According to PBE, sphalerite-type CuF has a cell volume of 116.0 Å³ and a number of formula units Z of 4. At the r2SCAN level, Lu3Si4 (Immm) shows a cell volume of 264.5 Å³, a number of formula units Z of 2 and a volume per atom of 18.89 Å³. At the PET-OMat-S+D3(BJ) (machine-learned potential) level, CdSSeZn (Cm) shows a cell volume of 381.8 Å³ and a number of formula units Z of 4. According to MACE-MPA-0 (machine-learned potential), Fe3Ni5 (Pm) has a cell volume of 90.80 Å³ and a number of formula units Z of 1. According to r2SCAN+D3(BJ), SSeSn (Pmn21) has a cell volume of 296.3 Å³ and a number of formula units Z of 4. According to HSE06, HgMgTe4Zn2 (P-4m2) has a cell volume of 253.7 Å³, a number of formula units Z of 1 and a volume per atom of 31.71 Å³. According to PBE, Co6TaTi (P4/mmm) has a cell volume of 95.04 Å³, a number of formula units Z of 1 and a volume per atom of 11.88 Å³. According to revPBE, Ga3Ge2Nd3O10S3 (P-62c) has a cell volume of 681.2 Å³ and a number of formula units Z of 2.